First-principles data

r2SCAN gives hexagonal PRuSc (space group P-62m, hexagonal) a percent change of axes for 1 percent of volume (a) of 0.32 and a percent change of axes for 1 percent of volume (c) of 0.35.